Crystal & Space group & Case & Method & Theoretical band gap [eV] & experiment \\
\hline
PbGe3SSe3 & Cm & uniaxial ε_[010] = -2.25%, ε_⊥ = 0 & HISS & 0.55 & - \\
monoclinic Li2SnO3 & - & - & r2SCAN & 4.12 & - \\
Y5BSe4 & I4/m & - & r2SCAN+rVV10 & 0.00 & - \\
LiGaO2 & I-42d & - & HSE06 & 5.03 & LiGaO2 (orthorhombic, Pna21): band gap 5.6 eV \\